DFT results

tetragonal KRbN<sub>6</sub> (space group I422) by PBEsol => volume of the unit cell 277.0 Å³, number of atoms in the cell 16
L12 PbPd<sub>3</sub> by r²SCAN+D3 => conventional cell volume 66.20 Å³, number of formula units Z 1, volume per atom 16.55 Å³